Simulation summary

At the vdW-DF-C09 level, Ge2Ga2S5 (P-3m1) shows a unit cell volume of 171.6 Å³ and a number of atoms in the cell of 9. According to HSE06, MgFeVO4 (Imma) has a unit cell volume (28 atoms) of 295.7 Å³. At the MACE-MPA-0 (machine-learned potential) level, orthorhombic BaCaZr$_{2}$O$_{6}$ (No. 38) shows a unit cell volume of 301.8 Å³ and a number of atoms in the cell of 20. At the r2SCAN level, FeCu5Ga2 (P4/mmm) shows a unit cell volume (Z = 1) of 97.84 Å³.